r2SCAN with HSE06 band edges gives Fe_Mg in Mg5Se4S [Immm, orthorhombic] (site multiplicity 4, Wyckoff letter i, coordinates 0, 0, 0.2) a FWHM at room temperature of the luminescence from electron capture by a centre of charge +1 of 0.34 eV.
r2SCAN with HSE06 band edges gives Na vacancy in KNa2YSi6O15 [Imma] (remark: further charges may be stable) a FWHM at room temperature of the luminescence from electron capture by a centre of charge 0 of 0.87 eV.
r2SCAN with HSE06 band edges gives Mo on Si's site in 3C-SiC [F-43m] a FWHM at room temperature of the luminescence from electron capture by a centre of charge +2 of 0.43 eV.
r2SCAN with HSE06 band edges gives Cl_O in La4Zr3O12 [P1, triclinic] (1a position with (x, y, z) = (0.66, 0.49, 0.18)) an emission FWHM at room temperature for hole capture in charge state 0 of 0.65 eV.
r2SCAN with HSE06 band edges gives Dy_Zn in Zn2WO4 [C2/c, monoclinic] (remark: further charges may be stable) an emission FWHM at room temperature for hole capture in charge state -3 of 0.45 eV.
r2SCAN with HSE06 band edges predicts that H_i in strontium peroxide (SrO2) [Pnma, orthorhombic] (remark: further charges may be stable) has a FWHM at room temperature of the luminescence from electron capture by a centre of charge 0 of 0.87 eV.
r2SCAN with HSE06 band edges gives Bi_i in CaBi2O4 [C2/m, monoclinic] (remark: further charges may be stable) an emission FWHM at room temperature for hole capture in charge state -1 of 0.45 eV.
r2SCAN+rVV10 with HSE06 band edges predicts that V_Bi in Sr2MgBiSb [Cmc2_1, orthorhombic] has an emission FWHM at room temperature for hole capture in charge state 0 of 0.26 eV.
r2SCAN+rVV10 with HSE06 band edges predicts that Fe_Zn in CdZnTe2 [P3m1, trigonal] has an emission FWHM at room temperature for hole capture in charge state -1 of 0.21 eV.
r2SCAN with HSE06 band edges predicts that Ni_Zn in Zn2GeSiN4 [I-4, tetragonal] (Wyck. 2c, x/a = 0, y/b = 0.5, z/c = 0.25) has a FWHM at room temperature of the luminescence from electron capture by a centre of charge +1 of 0.44 eV.
r2SCAN with HSE06 band edges predicts that O_F in topaz-type Al2GeO4F2 (remark: further charges may be stable) has a FWHM at room temperature of the luminescence from electron capture by a centre of charge 0 of 0.82 eV.
r2SCAN with HSE06 band edges predicts that Cl_O in BiTeO4 [C2, monoclinic] (Wyck. 4c, x/a = 0.1, y/b = 0.3, z/c = 0.36) has an emission FWHM at room temperature for hole capture in charge state -1 of 0.63 eV.
r2SCAN with HSE06 band edges gives C_O in alpha-boron suboxide (remark: further charges may be stable) an emission FWHM at room temperature for hole capture in charge state -1 of 0.29 eV.
r2SCAN+rVV10 with HSE06 band edges predicts that Se_i in wurtzite cadmium selenide has a FWHM at room temperature of the luminescence from electron capture by a centre of charge +1 of 0.31 eV.
r2SCAN with HSE06 band edges predicts that Al_i in GaAl4P5 [Imm2, orthorhombic] (remark: further charges may be stable) has an emission FWHM at room temperature for hole capture in charge state +2 of 0.25 eV.
r2SCAN with HSE06 band edges gives F_O in B-tantalum pentoxide [C2/c, monoclinic] (frac. coords [0.11, 0.45, 0.97], Wyckoff symbol 8f) (remark: further charges may be stable) an emission FWHM at room temperature for hole capture in charge state 0 of 0.56 eV.